According to HSE06 with spin-orbit coupling, MgGaBi3Te (space group P-3m1, No. 164) has an Eg (HSE06+SOC) of 0.00 eV and a topological gap (HSE06) of 0.00 eV.